With r2SCAN, we obtain for ordered Sn0.5Si0.5C2N4 (space group P-43m) an onset of strong absorption (10 per μm) of 5.168 eV, a reflectance at 589 nm of 5.606 %, a refractive index at 589 nm of 1.620, an extinction coefficient at 589 nm of 0.000, a refractive index at 193 nm of 1.886 and an extinction coefficient at 193 nm of 1.245. With r2SCAN+rVV10 with HSE06 band edges, we obtain for MoS2 on ZrS3 an electron barrier from the lower sheet into the upper of 0.437 eV. Calculations on Ga5AlAs2Sb4 (space group P3m1) with HSE06 yield a lowest optical phonon at the zone centre (negative if imaginary) of 32.98 cm⁻¹. Calculations on Li5Si2As4 (space group C2/m) with r2SCAN yield a mean Bader charge (Li) of 0.88 e, a mean Bader charge (Si) of 0.99 e and a mean Bader charge (As) of -1.59 e. With r2SCAN, we obtain for Ge2Mg6Si (space group Immm) (at 300 kelvin) a lattice thermal conductivity of 6.7 W/(m K), an isotopically pure lattice thermal conductivity of 7.0 W/(m K), a lattice thermal conductivity in 100 nm grains of 4.6 W/(m K), a lattice thermal diffusivity of 3.8 mm²/s, an isochoric heat capacity of 1.77 MJ/(m³ K) and a heat capacity weighted anharmonic linewidth percent of frequency of 1.2. Calculations on Au2IrSc4Zn (space group R-3m) with r2SCAN (remark: metallic, and in good metals electrons carry most of the heat) yield a bulk over shear modulus of 2.74, a longitudinal sound speed of 4.29 km/s, a transverse sound speed of 2.12 km/s, a mean sound speed of 2.38 km/s, a Debye temperature of 268 K and a minimum lattice thermal conductivity of 0.68 W/(m K). With r2SCAN, we obtain for MAX-phase CGaSc2 a resistivity times mean free path along worst axis of 181 ×10⁻¹⁶ Ω m². With r2SCAN, we obtain for Au5Cu2Zn (space group I4/mmm) an elastic constant (C11) of 174 GPa, an elastic constant (C12) of 135 GPa, an elastic constant (C13) of 144 GPa, an elastic constant (C33) of 164 GPa, an elastic constant (C44) of 43.2 GPa and an elastic constant (C66) of 22.6 GPa. Calculations on BiInPt2Ti2 (space group I-42d) with r2SCAN yield an isochoric specific heat at 298 K of 0.175 J/(g K). Calculations on BrLaRh (space group R-3m) with r2SCAN+rVV10 yield an interband onset of 0.76 eV, a plasmonic quality −ε1/ε2 at 633 nm of 0.00, a sunlight absorbed by an opaque piece of 55 %, a width of hyperbolic range of 0.00 eV and a mean interband ε2 from 800 to 2500 nm of 5.5. Calculations on KHf2N3 (space group Cmcm) with r2SCAN yield a mean Bader charge (K) of 0.76 e, a mean Bader charge (Hf) of 2.32 e and a mean Bader charge (N) of -1.80 e. Calculations on NiHf2S4 (space group Cm) (at 300 K) with r2SCAN yield a lattice thermal conductivity of 8.9 W/(m K), an isotopically pure lattice thermal conductivity of 9.0 W/(m K), a lattice thermal conductivity in 100 nm grains of 4.3 W/(m K), a lattice thermal diffusivity of 4.6 mm²/s, an isochoric heat capacity of 1.96 MJ/(m³ K) and a heat capacity weighted anharmonic linewidth percent of frequency of 1.8.